DFT results

When an antifluorite rubidium sulfide(110) slab [Fm-3m, no. 225] (terminated by half a plane of Rb2S, with Rb2S beneath) is calculated with r²SCAN+rVV10, the surface energy is 0.30 J/m2.
We ran r²SCAN+rVV10 on a Cd8Sb2Te5(107) slab [C2/c, no. 15] and found that its surface energy is 0.39 J/m2.
When a GST124(0001) slab [R3m, no. 160] is calculated with r²SCAN+rVV10, the surface energy is 0.17 J/m2.
When the (010) surface of indium gold zirconium telluride InAuZrTe3 [Cmcm, no. 63] (7.5 Å film) is calculated with PET-OMat-S (machine-learned potential), the surface energy is 0.05 J/m2.
We ran DFT (PBEsol) on an intermetallic Co4NiAl5(110) slab [P4/mmm, no. 123] (8.0 Å film) and found that its surface energy is 2.29 J/m2.
When a hexagonal molybdenum phosphide(11-22) slab is calculated with r2SCAN meta-GGA, the surface energy is 2.23 J/m2.
When an intermetallic Ti5Nb2Mo5(001) slab [C2/m, no. 12] is calculated with r2SCAN meta-GGA, the surface energy is 2.58 J/m2.
We ran HSE06 hybrid DFT on an intermetallic HfAg4Zn5(110) slab [P4/mmm, no. 123] (4.3 Å film) (remark: doubtful: it includes the strain energy of another functional's geometry) and found that its surface energy is 0.99 J/m2.